Calculated properties

Crystal; Symmetry; Theory; Conventional cell volume (Z = 2) [Å³]
LaTeCl; P4/nmm, #129; MS1; 173.5